* tetragonal CoC4N6 (P42/mnm, no. 136): rev-vdW-DF2 (remark: doubtful) volume of the unit cell 306.8 Å³, number of atoms in the cell 22
* tetragonal AgPd9Hf2 (P4/mmm, no. 123): r²SCAN unit cell volume (Z = 1) 188.8 Å³, volume per atom 15.73 Å³
* TaP (Cmcm): r²SCAN cell volume (8 atoms) 123.6 Å³
* hexagonal Nb4B2SnSe (P-6m2, no. 187): GGA-PBEsol unit cell volume 123.5 Å³, number of formula units Z 1
* orthorhombic SnI3Br (Pmn21, no. 31): PET-MAD-S 1.6+D3(BJ) (machine-learned potential) unit cell volume 437.2 Å³, number of atoms in the cell 10, volume per atom 43.72 Å³
* cubic WP (F-43m, no. 216): MACE-MPA-0 (machine-learned potential) unit cell volume (8 atoms) 157.9 Å³, volume per atom 19.74 Å³
* rhombohedral Au6MgBa2Si (R-3m, no. 166): r²SCAN volume of the conventional unit cell (hexagonal axes) 733.8 Å³, number of atoms in the cell 30
* MnAlSb2O6 (P-1): r2SCAN+rVV10 cell volume (Z = 2) 286.4 Å³